- BiSc2O4Cl (P4/mmm): PBEsol volume of the conventional unit cell (Z = 1) 139.5 Å³
- hcp Ta (P6_3/mmc): revTPSS volume of the conventional unit cell 36.39 Å³, number of atoms in the cell 2
- HgCs2Cl4 (P2_1): PET-OMat-S (machine-learned potential) volume of the conventional unit cell 572.8 Å³, number of formula units Z 2
- Sr(C3HO4N4)2·4H2O (C2/c): r2SCAN+rVV10 volume of the conventional unit cell (148 atoms) 1436 Å³
- MoTa2BC (Cmcm): r2SCAN volume of the conventional unit cell 248.0 Å³, number of atoms in the cell 20
- MgCd3S3Se (P3m1): PET-OMAD-S+D3(BJ) (machine-learned potential) volume of the conventional unit cell 194.1 Å³, number of formula units Z 1
- Fe8Mo (I4/mmm): PBEsol (remark: doubtful) volume of the conventional unit cell 204.9 Å³, number of formula units Z 2
- In4NPAs2 (Amm2): HISS volume of the conventional unit cell 377.1 Å³, number of atoms in the cell 16